Simulation summary

rhombohedral TiBi₂FeO₆ [R3], neutral bismuth vacancy defect (Vac_Bi) (site 1 of 2), 30-site supercell by HSE (remark: doubtful) -> calculated widest gap near the Fermi level 3.045 eV, calculated gap between filled and empty levels 3.045 eV
tetragonal ZnAl₃ [P4/mmm] by r²SCAN -> density of states within about 0.2 eV of the Fermi level 0.371 states/eV per atom
monoclinic NiIr₂Se₄ [C2/m], uniaxial [001] strain of -1.6% by HSE -> density of states within about 0.2 eV of the Fermi level 0.464 states/eV per atom
tetragonal LaAl₃Te₆ [I422] by r²SCAN+rVV10 -> volume 33.0 Å³/atom